| compound | space group | theory | result |
|---|---|---|---|
| SrPbHf<sub>2</sub>Si<sub>6</sub>O<sub>18</sub> | P312 | DFT-PBEsol | unit cell volume 381.1 Å³; number of formula units Z 1 |
| LiSbS | P2<sub>1</sub>/m | r2SCAN+rVV10 | unit cell volume 137.8 Å³; number of atoms in the cell 6; volume per atom 22.96 Å³ |
| SrHf(BO<sub>3</sub>)<sub>2</sub> | R-3 | r2SCAN+rVV10 | unit cell volume (hexagonal axes) 359.7 Å³; number of formula units Z 3 |
| Ba<sub>2</sub>TiSnO<sub>6</sub> | Fm-3m | AM05 | unit cell volume (40 atoms) 532.3 Å³ |
| NaLaCu<sub>2</sub>I<sub>6</sub> | R-3 | DFT-r2SCAN | unit cell volume (hexagonal axes) 1162 Å³; number of atoms in the cell 30 |
| triclinic ordered Ga2Se0.5S0.5Te2 | No. 1 | DFT-PBEsol | unit cell volume (10 atoms) 285.5 Å³; volume per atom 28.55 Å³ |
| V3Ru | Immm | DFT-HSE06 | unit cell volume 103.6 Å³; number of formula units Z 2; volume per atom 12.95 Å³ |
| ferroelectric RbH<sub>2</sub>AsO<sub>4</sub> | - | DFT-r2SCAN | unit cell volume 917.1 Å³; number of atoms in the cell 64; volume per atom 14.33 Å³ |